Simulation summary

SrCaNi2Al6 (Amm2); PET-OMat-S (machine-learned potential); E$_f$: -0.36 eV/atom